Simulation summary

Na2IrF6 (space group P-31m), at 10 GPa
functional: rev-vdW-DF2
average volume per atom: 12 Å3/atom

Ca2Bi2Se5 (space group Pnma)
functional: r²SCAN+rVV10
average volume per atom: 27 Å3/atom